With DFT-PBEsol, we obtain for GaInN2 in P-4m2 a volume of the unit cell of 53.12 Å³, a number of formula units Z of 1 and a volume per atom of 13.28 Å³.

With DFT-PBE, we obtain for SnNbPb2O6 in P4/mmm a volume of the unit cell (Z = 1) of 141.3 Å³.

Calculations on InBi3Te6 in Cmc2_1 with PET-OMat-S (machine-learned potential) yield a volume of the unit cell (40 atoms) of 1479 Å³.

Calculations on VNbO4 in Cmmm with DFT-PBEsol yield a volume of the unit cell of 129.7 Å³ and a number of formula units Z of 2.

With DFT (r2SCAN), we obtain for Al3OsCo2 in P-3m1 a volume of the unit cell (Z = 1) of 72.78 Å³.

Calculations on MgHg2N2 in P-3m1 with PET-OMat-S (machine-learned potential) yield a volume of the unit cell (Z = 1) of 73.67 Å³.

With r2SCAN+D4, we obtain for Bi2Te3 in R-3m a volume of the unit cell (hexagonal axes) of 529.2 Å³, a number of formula units Z of 3 and a volume per atom of 35.28 Å³.

Calculations on CuInS2 in P3m1 with hybrid DFT (HSE06) yield a volume of the unit cell (4 atoms) of 78.03 Å³ and a volume per atom of 19.51 Å³.

Calculations on CoMn3 in Pm-3m with PET-OMat-S (machine-learned potential) yield a volume of the unit cell of 44.59 Å³ and a number of formula units Z of 1.

Calculations on PtK2C2 in P-3m1 with DFT-PBEsol yield a volume of the unit cell (5 atoms) of 115.7 Å³.

Calculations on ordered Mg0.5Cd0.5S in P-4m2 with r2SCAN+rVV10 yield a volume of the unit cell of 94.88 Å³, a number of atoms in the cell of 4 and a volume per atom of 23.72 Å³.

Calculations on PtTa4 in Fmmm with BEEF-vdW yield a volume of the unit cell (Z = 4) of 355.7 Å³ and a volume per atom of 17.79 Å³.

Calculations on hemimorphite (Zn4Si2O7(OH)2·H2O) with vdW-DF2 yield a volume of the unit cell (Z = 2) of 494.4 Å³.

Calculations on WSe3O12 in C2 with DFT (r2SCAN) yield a volume of the unit cell (Z = 2) of 310.4 Å³ and a volume per atom of 9.701 Å³.

With r2SCAN-L, we obtain for AlLiCs2Cl6 in P-3m1 a volume of the unit cell (Z = 1) of 263.9 Å³.

Calculations on Tl5KS3 in Pnma with r2SCAN+rVV10 yield a volume of the unit cell of 1061 Å³, a number of atoms in the cell of 36 and a volume per atom of 29.48 Å³.

With hybrid DFT (HSE06), we obtain for SnCuHf in P6_3mc a volume of the unit cell (6 atoms) of 110.8 Å³.

Calculations on AlZnTi6 in Pm-3 with SevenNet-0 (machine-learned potential) yield a volume of the unit cell of 130.9 Å³, a number of atoms in the cell of 8 and a volume per atom of 16.37 Å³.

With hybrid DFT (HSE06), we obtain for ZnMg2O3 in Cmmm a volume of the unit cell (24 atoms) of 226.8 Å³ and a volume per atom of 9.449 Å³.

With PBE+U, we obtain for GeCr4O7 in P6_3 a volume of the unit cell (24 atoms) of 275.8 Å³.

Calculations on AlSnAu3La in P2/m with DFT-PBE yield a volume of the unit cell (Z = 1) of 132.0 Å³ and a volume per atom of 22.00 Å³.

Calculations on Sn4Ni3 in C2/m with DFT-PBEsol yield a volume of the unit cell of 244.6 Å³ and a number of atoms in the cell of 14.

Calculations on Rb3K3TeS2Se3 in R3 with PET-OMat-S (machine-learned potential) yield a volume of the unit cell (hexagonal axes, Z = 3) of 1383 Å³ and a volume per atom of 38.41 Å³.

Calculations on Cu2BaO3 in Pnma with r2SCAN+U yield a volume of the unit cell of 331.4 Å³, a number of atoms in the cell of 24 and a volume per atom of 13.81 Å³.

With DFT-PBEsol, we obtain for In3BN2P2 in P3m1 a volume of the unit cell (8 atoms) of 133.9 Å³ and a volume per atom of 16.73 Å³.

Calculations on SnAg2Li2 in R-3m with DFT (r2SCAN) yield a volume of the unit cell (hexagonal axes) of 264.8 Å³, a number of formula units Z of 3 and a volume per atom of 17.65 Å³.

With EAM (force field), we obtain for L12 TiPt3 a volume of the unit cell (4 atoms) of 61.96 Å³.

With DFT (r2SCAN), we obtain for Ag5Ni in Cmmm a volume of the unit cell of 193.5 Å³, a number of formula units Z of 2 and a volume per atom of 16.12 Å³.

With DFT (r2SCAN), we obtain for ScNH3Cl3 in P-1 a volume of the unit cell of 558.7 Å³, a number of formula units Z of 4 and a volume per atom of 17.46 Å³.

Calculations on BiBaSe2F in P4/nmm with SevenNet-0 (machine-learned potential) yield a volume of the unit cell (Z = 2) of 278.6 Å³.

Calculations on Ag2S5 in C2 with r2SCAN+rVV10 yield a volume of the unit cell of 292.9 Å³ and a number of atoms in the cell of 14.

With BLYP, we obtain for Ca4PrO10B3 in Cm a volume of the unit cell of 486.0 Å³ and a number of formula units Z of 2.